First-principles data

Task: estimate the DFT (LDA) result for chromic chloride in R-3c, No. 167.
Answer: largest spin moment on one atom 2.577 μB
In the lab, CrCl3 (vacancy-ordered CdCl2 type) shows an ordered moment of 3 μB (for Cr).